Simulation summary

CsAg2MoBr8 [P-1]
functional: r2SCAN+U+rVV10 shifted to the HSE06 gap
zero-frequency electronic refractive index: 3.11
ε_∞: 9.67
refractive index at 589 nm: 2.06
Δn (long-wavelength limit): 1.936
birefringence (λ = 589 nm): 0.467
direct-transition absorption onset at α = 1 × 10⁴ cm⁻¹: 0.48 eV

Ti3TaN4 [Pm-3m]
functional: r2SCAN
slope of ω(P) for the highest-energy phonon: 3.8 cm-1/GPa
Grueneisen coefficient of the highest-lying vibrational mode: 2.10
minimum phonon Gruneisen parameter with a low-frequency cutoff of 50 cm-1: 1.09
bulk modulus: 311 GPa

CuMg14AlO16 [Pmmm], for T = 600 K
functional: r2SCAN
median mean free path of heat-carrying phonons: 15 nm
median group velocity of heat-carrying phonons: 5.2 km/s
median phonon scattering time for heat-carrying modes: 3.2 ps

Ti2Pd2AlSb [I-42d], oxygen incorporated on the antimony sublattice, in the growth environment that most promotes this defect
functional: r2SCAN with HSE06 band edges
remark: further charges may be stable
ΔE_f(q = 0) with the Fermi energy at the VBM: 5.53 eV
ΔE_f(q = -1) with the Fermi energy at the VBM: 5.87 eV
ΔE_f(q = -2) with the Fermi energy at the VBM: 6.50 eV
ΔE_f(q = -3) with the Fermi energy at the VBM: 7.40 eV

K4BaP2S8 [Ibam]
functional: HSE06
calculated E_g^dir: 3.98 eV
calculated energy gap including spin-orbit interaction: 3.96 eV

Ti5ON4 [Immm], double counting: fixed, bands: pbesol, kelvin: 600
functional: PBEsol+DMFT at 600 K with no U on the anions and a fixed double counting, paramagnetic
gap in the paramagnetic DMFT spectral function: 0.0 eV
m*/m_band (DMFT): 1.22
DMFT electronic specific heat coefficient per formula unit: 14.4 mJ/(mol K²)
largest long-lived local moment of the paramagnet along a single axis from dynamical mean-field theory: 0.15 Bohr magnetons
maximum instantaneous local moment along a single axis (DMFT): 1.504 Bohr magnetons

body-centered cubic V(110)/orthorhombic CsS(101)
functional: r2SCAN+rVV10
minimum atom–atom distance between film and substrate: 2.30 Å
dipole-induced potential shift at the interface: 4.26 eV

InCrS3 [Cmc21]
functional: r2SCAN+rVV10
m_e*[100]: 5.7 m₀
m_e*[010]: 16 m₀
conduction-band effective mass along c: 20 m₀

In2(CN2)3 [R-3c], for T = 300 K
functional: r2SCAN
3rd-order/2nd-order force ratio in percent for thermal displacements with classical statistics: 15

LiCd2InS4 [Cm]
functional: r2SCAN
average volume per atom: 24.2 Å³ per atom

Ba3CaS4 [Cmmm], for T = 300 K
functional: r2SCAN+rVV10
median mean free path of heat-carrying phonons: 74 nm
median group velocity of heat-carrying phonons: 2.2 km/s
median phonon scattering time for heat-carrying modes: 25 ps

Bi6TiO8(PO4)2 [C2], electron carriers
functional: r2SCAN+SOC
Seebeck coefficient at 600 K and a carrier concentration of 1e+18 cm⁻³: -739 μV/K
Seebeck coefficient at 600 K and a carrier concentration of 1e+19 cm⁻³: -541 μV/K
Seebeck coefficient at 600 K and a carrier concentration of 1e+20 cm⁻³: -342 μV/K
Seebeck coefficient at 600 K and a carrier concentration of 1e+21 cm⁻³: -140 μV/K

Tb2ErTm3 [C2/c]
functional: r2SCAN
average volume per atom: 31.1 Å³ per atom

Nb4W5 [I4/mmm], under uniaxial strain of +3.6% in the [110] direction, other dimensions fixed
functional: PBEsol+DMFT
largest local d moment surviving at long times in the paramagnet: 0.032 Bohr magnetons
maximum instantaneous local moment of a d shell: 1.718 Bohr magnetons
quasiparticle mass enhancement 1/Z: 1.046

Ca2Ga2O5 [Ima2]
functional: r2SCAN
shear modulus μ: 69 GPa
Young's modulus: 178 GPa

wurtzite aluminium antimonide [P63mc], nitrogen incorporated on the antimony sublattice, in the growth environment that most promotes this defect
functional: r2SCAN+rVV10 with HSE06 band edges
ΔE_f(q = 0) with the Fermi energy at the VBM: 3.02 eV
ΔE_f(q = -1) with the Fermi energy at the VBM: 4.28 eV
ΔE_f(q = -2) with the Fermi energy at the VBM: 5.86 eV